Simulation summary

| Formula | Space group | System | Method | Result |
|---|---|---|---|---|
| film of CdAs2O6(10-11) on K2Se(110) | - | - | r2SCAN+rVV10 with HSE06 band edges | valence offset (film less substrate) -2.32 eV; conduction offset (film less substrate) -1.06 eV |
| Cu10AlIn | P-62m | - | revTPSS | volume 12.3 Å³/atom |
| Ga5RhY | No. 123 | - | r2SCAN | mean Bader charge (Y) 1.51 e; mean Bader charge (Rh) -1.08 e; mean Bader charge (Ga) -0.09 e |
| Zr4MgSe8 | No. 12 | - | r2SCAN | interband ε2 (0.5 eV) 1.9; interband ε2 (0.75 eV) 0.71; interband ε2 (1 eV) 0.31; interband ε2 (1.25 eV) 0.12; interband ε2 (1.5 eV) 0.25; interband ε2 (2 eV) 8.4 |
| CoSrO3 | No. 33 | - | r2SCAN+U | mean spins with what they induce (Co) 1 μB |
| Ba3Si2B6O16 | No. 2 | T = 600 K | r2SCAN | lattice thermal conductivity 2.1 W/(m K); isotopically pure lattice thermal conductivity 2.2 W/(m K); lattice thermal conductivity in 100 nm grains 2.0 W/(m K); lattice thermal diffusivity 0.72 mm²/s; isochoric heat capacity 2.99 MJ/(m³ K); heat capacity weighted anharmonic linewidth percent of frequency 3.4 |
| AgYSrTeSe2 | No. 63 | - | r2SCAN+rVV10 | field gradient Vzz (Ag) 3.67 ×10²¹ V/m²; field gradient's asymmetry (Ag) 0.13; field gradient Vzz (Sr) -2.70 ×10²¹ V/m²; field gradient's asymmetry (Sr) 0.48; quadrupole coupling size (Sr) 19.9 MHz; highest NQR line (Sr) 3.26 MHz |
| GdCBr | C2/m | - | r2SCAN+rVV10 | elastic constant (C46) 0.2 GPa |